DFT results

Within r2SCAN meta-GGA, UIrSb (#216) (remark: doubtful) is found to have a lowest optical phonon frequency at Γ (imaginary shown as negative) of 64.11 cm^-1. Cu₄SnPbSe₆ (#8) was studied in r2SCAN meta-GGA, where its lowest optical phonon frequency at Γ (imaginary shown as negative) equals 40.24 cm^-1. Within PET-MAD-S 1.6 (machine-learned potential), ordered In₀.₂Al₀.₈P₀.₆As₀.₄ (#119) is found to have a lowest optical phonon frequency at Γ (imaginary shown as negative) of 59.78 cm^-1. Within DFT (PBEsol), ordered Ti₀.₅Zr₀.₅SnP (#99) is found to have a lowest optical phonon frequency at Γ (imaginary shown as negative) of -50.66 cm^-1. ordered Sn₀.₂₅Ge₀.₇₅ (#166) (under uniaxial strain of +2% in the [112̄0] direction) was studied in SevenNet-l3i5 (machine-learned potential), where its lowest optical phonon frequency at Γ (imaginary shown as negative) equals 33.86 cm^-1. Ga₂GeTe (#122) (+3% (001) biaxial strain) was studied in DFT (PBEsol), where its lowest optical phonon frequency at Γ (imaginary shown as negative) equals 55.67 cm^-1. Pt₃GeSi₂ (#21) was studied in HSE06 hybrid DFT (remark: doubtful), where its lowest optical phonon frequency at Γ (imaginary shown as negative) equals 58.08 cm^-1. Ag₂Cu₂TiSe₄ (#121) (using the Ag₂Cu₂TiS₄ cell parameters) was studied in DFT (PBEsol), where its lowest optical phonon frequency at Γ (imaginary shown as negative) equals 16.36 cm^-1.